Q: What does r2SCAN give for Cs3Ca2F7 (I4/mmm)?
A: The mh* (ab plane) is 3.0 mₑ.

Task: estimate the LDA result for KRbCdSnCl6 (R3).
Answer: electron effective mass m* 0.43 mₑ

Task: estimate the rev-vdW-DF2 result for monoclinic Ti2SnPtS8 (P2/m).
Answer: heat of formation -0.90 eV atom⁻¹

Task: estimate the RPBE result for the (0001) trigonal Mg3ZrCu8 surface (P3m1) (remark: on the Mg side of (0001), O next to Mg, H to Cu).
Answer: activation barrier Ea for dissociating gaseous H2O on the surface, calculated with the RPBE functional 0.26 eV, RPBE activation energy for H2O* dissociation 0.67 eV and DFT-RPBE transition state energy for dissociative chemisorption of H2O 0.26 eV